{"formula": "zircon-type HfSiO4", "case": "V(O)", "xc": "PBE0", "metastable charge-state transition level (2+/+) referenced to the VBM [eV]": 4.02, "metastable charge-state transition level (+/0) referenced to the VBM [eV]": 3.43, "metastable charge-state transition level (0/−) referenced to the VBM [eV]": 6.80, "metastable charge-state transition level (−/2−) referenced to the VBM [eV]": 6.69}
{"formula": "ordered Ge0.1875Si0.8125", "sg": "P1", "case": "hole-type charge carriers", "xc": "HSE06+SOC", "maximum S²σ/τ at 300 K for abs(S) ≥ 100 μV/K [×10¹⁰ W/(m K² s)]": 11}
{"formula": "La2PdGe3", "sg": "Fmmm", "xc": "DFT-r2SCAN", "mean Bader charge on lanthanum atoms [e]": 1.55, "mean Bader charge on palladium atoms [e]": -0.93, "mean Bader charge on germanium atoms [e]": -0.72}
{"formula": "M'-LuTaO4", "case": "Zr(Lu)", "xc": "r²SCAN with HSE06 band edges", "emission linewidth at 300 K for hole capture by the 0 charge state [eV]": 0.64}
{"formula": "Fe3Al3Ge2", "sg": "P-1", "xc": "PBEsol+DMFT at 600 K with a fixed double counting, paramagnetic", "paramagnetic DMFT band gap [eV]": 0.0, "DMFT mass enhancement": 1.97, "Sommerfeld parameter γ per f.u. in dynamical mean-field theory (DMFT) [mJ/(mol K²)]": 36.4, "maximum instantaneous local moment along a single axis (DMFT) [μB]": 1.85, "maximum persistent local moment μ_loc (one Cartesian component, paramagnetic DMFT) [μB]": 0.84}
{"formula": "MgAlCrS4", "sg": "Imma", "xc": "r²SCAN and PBEsol+U", "high-frequency relative permittivity": 6.83, "ionic dielectric constant": 3.97, "index of refraction (n)": 2.61, "birefringence Δn": 0.175, "sub-bandgap reflectance": 0.199, "electronic contribution to the polarizability [Å³ per formula unit]": 20.8}
{"formula": "CsLi2OsBr8", "sg": "P-1", "xc": "r²SCAN+rVV10", "zz component of the Cs electric-field-gradient tensor in its principal axis system [×10²¹ V/m²]": -4.67, "quadrupole asymmetry parameter for cesium": 0.13, "Cs NQCC (absolute value) [MHz]": 0.387, "highest pure quadrupole resonance frequency of cesium [MHz]": 0.083, "zz component of the Li electric-field-gradient tensor in its principal axis system [×10²¹ V/m²]": -0.082, "quadrupole asymmetry parameter for lithium": 0.75}
{"formula": "CrNbC2", "sg": "Pmm2", "xc": "DFT-r2SCAN", "DOS within ~0.2 eV of E_F [states/eV per atom]": 0.761, "average electron speed at the Fermi level [10⁵ m/s]": 2.659}
{"formula": "P6_3/mmc Ru(0001) covered by Fd-3m TiW(111) [bcc (111)]", "xc": "r²SCAN+rVV10", "work of separation [J/m^2]": 5.23, "shortest interfacial contact distance [Å]": 2.49, "contact potential difference Φ(film) − Φ(substrate) [eV]": -0.659}
{"formula": "CaZn", "sg": "Cmcm", "xc": "DFT-r2SCAN", "one-dimensional rms displacement of Ca atoms at 298 K [Å]": 0.124, "one-dimensional rms displacement of Zn atoms at 298 K [Å]": 0.128}
{"formula": "F-43m GaN(110)/Pa-3 MgSe2(100) interface, coincidence cell 3", "xc": "r²SCAN+rVV10 with HSE06 band edges", "valence band lineup (film measured from the substrate) [eV]": -1.14, "conduction band lineup (film measured from the substrate) [eV]": -0.804}
{"formula": "ZrSnF6", "sg": "P2/c", "case": "Sb(Sn), defect formation energy minimized over growth conditions", "xc": "r²SCAN+rVV10 with HSE06 band edges", "remark": "further charges may be stable", "formation energy ΔE_f with the Fermi level at the center of the bandgap [eV]": 0.64}
{"formula": "Ag2CuAsS4", "sg": "I-4", "xc": "r²SCAN+SOC", "remark": "The undoped crystal's own electrons and holes change the coefficient by 10 μV/K or more up to 10¹⁸ per cm³ at 600 K and up to 10¹⁹ at 900 K, and the second set's often at heavier doping and lower temperature too. Those values, of which some even have their sign reversed, hang on the gap, and on giving electrons and holes the same relaxation time. r2SCAN usually makes a gap too narrow. HSE06 gives these bands a gap of 1.34 eV", "300 K conductivity-to-relaxation-time ratio (undoped) [×10¹⁸ per Ω m s]": 3.9e-05, "600 K conductivity-to-relaxation-time ratio (undoped) [×10¹⁸ per Ω m s]": 0.028, "900 K conductivity-to-relaxation-time ratio (undoped) [×10¹⁸ per Ω m s]": 0.29}
{"formula": "Cu8Al7NbO16", "sg": "R-3m", "xc": "B3LYP", "net magnetization [Bohr magnetons per atom]": 0.00}
{"formula": "Sr2AgIn3Ga4", "sg": "P-4m2", "xc": "DFT-r2SCAN", "ρλ along the worst axis [×10⁻¹⁶ Ω m²]": 48.4}
{"formula": "Zr3NbAl2C2", "sg": "P3m1", "xc": "DFT-r2SCAN", "Zr 4d partial density of states at the Fermi level per eV per Zr atom": 0.54, "Nb 4d partial density of states at the Fermi level per eV per Nb atom": 0.76, "Al 3p partial density of states at the Fermi level per eV per Al atom": 0.16, "C 2p partial density of states at the Fermi level per eV per C atom": 0.038}
{"formula": "amorphous As33Te67", "xc": "r²SCAN+rVV10", "remark": "a learned potential made the glass", "mass density [g/cm^3]": 5.45}
{"formula": "Sc2Fe2RuAl", "sg": "Cmcm", "case": "(112) surface plane", "xc": "DFT-r2SCAN", "E_vac − E_F [eV]": 3.41}
{"formula": "Ni8Ge", "sg": "I4/mmm", "xc": "DFT-r2SCAN", "DOS within ~0.4 eV of E_F [states/eV per atom]": 1.036, "spin polarization near the Fermi level [%]": -59.02, "largest atomic spin magnetic moment [μB]": 0.586}
{"formula": "NiPdF10", "sg": "P-1", "xc": "HSE06+D3(BJ)", "largest atomic spin magnetic moment [μB]": 0.970}
{"formula": "LaRu2Zn2B", "sg": "P4/mmm", "xc": "DFT-r2SCAN", "La 5d partial density of states at the Fermi level per eV per La atom": 0.38, "La 4f partial density of states at the Fermi level per eV per La atom": 0.078, "Ru 4d partial density of states at the Fermi level per eV per Ru atom": 0.77, "Zn 3d partial density of states at the Fermi level per eV per Zn atom": 0.016, "B 2p partial density of states at the Fermi level per eV per B atom": 0.12}
{"formula": "CsMnMo2O8", "sg": "C2/m", "xc": "r²SCAN+U", "electron DOS effective mass [m_e]": 15, "effective conduction band density of states (300 K) [cm^-3]": 1.4e+21, "energy separation to the next conduction band of the same spin [eV]": 1.43, "hole effective mass [m_e]": 24, "m_h* (DOS) [m_e]": 11, "VB effective density of states at 300 K [cm^-3]": 9.3e+20}
{"formula": "Hf2SnP", "sg": "P63/mmc", "xc": "DFT-r2SCAN", "density of states at the Fermi energy [per eV per atom]": 0.71}
{"formula": "ordered K0.5Na0.5VO3", "sg": "C2/c", "xc": "DFT-r2SCAN", "maximum phonon wavenumber [cm⁻¹]": 1028, "highest LO phonon frequency at Γ [cm⁻¹]": 1017, "mean phonon frequency [cm⁻¹]": 368, "Debye temperature θ_D from the average phonon frequency [K]": 706, "widest gap in the phonon density of states [cm⁻¹]": 108, "zero-point vibrational energy (ZPVE) [meV/atom]": 68.4}
{"formula": "Ca3InP3", "sg": "Pnma", "case": "neutral In vacancy, In-rich", "xc": "DFT-r2SCAN", "E_f (unrelaxed) [eV]": 4.02}
{"formula": "Mn3Cu11", "sg": "C2/m", "xc": "DFT-PBEsol", "net magnetization [Bohr magnetons per atom]": 0.81}
{"formula": "Ag2Au3Sb", "sg": "Cmmm", "xc": "DFT-r2SCAN", "CIELAB lightness": 86, "CIELAB a*": 0.00, "b* coordinate in CIELAB colour space": 4, "CIELAB chroma C*": 4}
{"formula": "DyMoO4F", "sg": "P2_1/c", "xc": "DFT-r2SCAN", "electron effective mass m_e* along the a direction [m_e]": 2.5, "electron effective mass perpendicular to the ab plane [m_e]": 2.9, "m_e* along b [m_e]": 22}
{"formula": "Eu2(CN2)Cl2", "sg": "C2/m", "xc": "DFT-r2SCAN", "r.m.s. amplitude of vibration of nitrogen parallel to the a axis at 298 K [Å]": 0.098, "rms displacement of N along the b axis at 298 K [Å]": 0.114, "r.m.s. amplitude of thermal vibration of N along the c-axis at T = 298 K [Å]": 0.120, "r.m.s. amplitude of vibration of chlorine parallel to the a axis at 298 K [Å]": 0.110, "rms displacement of Cl along the b axis at 298 K [Å]": 0.131, "r.m.s. amplitude of thermal vibration of Cl along the c-axis at T = 298 K [Å]": 0.120}
{"formula": "Y4SnTe4", "sg": "C2/m", "xc": "r²SCAN+SOC", "DOS within ~0.4 eV of E_F [states/eV per atom]": 0.110}
{"formula": "Ba2Cu2O3", "sg": "C2/m", "case": "Ba and Cu on each other's sites, charge: 0", "xc": "DFT-r2SCAN", "remark": "ends as another defect, in which an exchanged atom lies far from the site that it was given", "formation energy of a close antisite pair [eV]": 1.79}
{"formula": "CaGeO3", "sg": "R-3", "case": "(2-1-13) surface plane", "xc": "DFT-r2SCAN", "surface formation energy [J/m^2]": 0.82}